Formula & Space group & Method & Result \\
\hline
orthorhombic Al$_4$GaP$_5$ & Imm2 & PBEsol & unit-cell volume 408.1 Å³; number of formula units Z 2 \\
hexagonal GaRuY & P$\bar{6}$m2 & BEEF-vdW & volume of the unit cell 59.45 Å³; number of formula units Z 1 \\
trigonal As$_2$Ca$_2$Sr & P$\bar{3}$m1 & r2SCAN & unit cell volume 153.0 Å³; number of atoms in the cell 5 \\
cubic AuF$_6$Nb & Fm$\bar{3}$m & PBEsol & unit cell volume 663.8 Å³; number of formula units Z 4 \\
monoclinic Mg$_8$Se$_{16}$Si$_3$Ti & Pm & r2SCAN & volume of the conventional unit cell 660.0 Å³; number of atoms in the cell 28 \\
rhombohedral GaIn$_4$PSb$_4$ & R3m & LDA & volume of the conventional unit cell (hexagonal axes, 30 atoms) 921.5 Å³ \\
cubic B$_6$Ca & Pm$\bar{3}$m & PET-OMAD-S (machine-learned potential) & volume of the unit cell 70.35 Å³; number of formula units Z 1 \\
tetragonal FeLa$_2$MgY & P4/mmm & r2SCAN & unit-cell volume (Z = 1) 148.2 Å³ \\